Lu2O6U [P321], temperature: 900, carriers: electrons, doping: 19
functional: r2SCAN meta-GGA
AMSET electron mobility along the second-best axis at 900 K: 0.0 cm²/Vs
polar optical phonon (POP) fraction of intrinsic electron scattering at 900 K: 14 %
1/τ_POP (electrons, pure crystal, 900 K): 8.9 per ps
μe (n = 10¹⁹ cm⁻³, 900 K, AMSET): 0.0 cm²/Vs
electrical conductivity σ calculated with AMSET for 10¹⁹ cm⁻³ electron doping at 900 K: 0.00 S/cm
(S²σ)_max along the best-performing axis (n-type, T = 900 K, AMSET): 1.0 μW/(cm K²)